Computed values

1. Zr2NbMoC4 (space group P-6m2): anisotropic Eliashberg theory in PBEsol T_c (aniso. Eliashberg) 10.4 K
2. trigonal MoZr2C2N (space group P3m1): r2SCAN (remark: without LO-TO splitting) highest Γ-point phonon frequency 609 cm^-1
3. Na2GeSe3 (space group Cmc21): r2SCAN+rVV10 density 3.48 g/cm^3, energy relative to competing phases 45 meV/atom, cohesive energy E_c 3.25 eV atom⁻¹ [observed: Na2GeSe3 (monoclinic, second modification): density 3.76 g/cm³ (directly measured)]
4. tetragonal Pb3HfZr2O9 (space group P4/mmm): RPBE calculated minimum direct band gap 2.590 eV
5. orthorhombic KAlF4 (space group Cmcm): HSE06 calculated band gap E_g 9.40 eV
6. orthorhombic CsFeSnTe3 (space group Fmmm): r2SCAN+rVV10 ΔE_f -0.49 eV atom⁻¹
7. AuRuF6 (space group P-1): r2SCAN density 5.97 g/cm^3, energy relative to competing phases 42 meV/atom, cohesive energy E_c 3.48 eV atom⁻¹
8. β1-Ni3Si, uniaxial [111] strain of +0.8%: PET-MAD-S 1.6 (machine-learned potential) minimum optical phonon frequency ω_min at the Γ point (imaginary modes negative) 204.0 cm^-1